Computed values

PET-MAD-S 1.6+D3(BJ) (machine-learned potential) run on ordered Zr0.25Ti0.75O2 (C222) finished: unit cell volume = 288.3 Å³, number of atoms in the cell = 24, volume per atom = 12.01 Å³
GGA-PBEsol run on VTaO4 (I41md) finished: cell volume V = 262.3 Å³, number of atoms in the cell = 24
r²SCAN run on YFeCoGe2 (I-4m2) finished: unit cell volume = 164.2 Å³, number of atoms in the cell = 10, volume per atom = 16.42 Å³
r²SCAN run on Ni2Pt (Pm) finished: unit cell volume (Z = 4) = 147.8 Å³
r²SCAN run on RbMg3ZnPAs2 (Pmm2) finished: unit cell volume (Z = 1) = 195.2 Å³
HSE run on T′-neodymium copper oxide finished: unit cell volume = 190.8 Å³, number of formula units Z = 2
HSE run on NaAg2ScCl6 (R3) finished: volume of the unit cell (hexagonal axes) = 738.2 Å³, number of atoms in the cell = 30
r²SCAN run on CrTi6S12 (C2/m) finished: unit-cell volume (38 atoms) = 706.4 Å³